Simulation summary

## Rh₈CuNi (P4/mmm, No. 123)
DFT-PBEsol results
remark: doubtful: two programs disagree under PBEsol
absorption index k at 589 nm: 5.740

## Li₄Rh₂AlGa (P4̄m2, No. 115)
DFT (r2SCAN) results
remark: doubtful
absorption index k at 589 nm: 3.773

## β-tin Si
PBEsol+D3 results
remark: doubtful
absorption index k at 589 nm: 5.791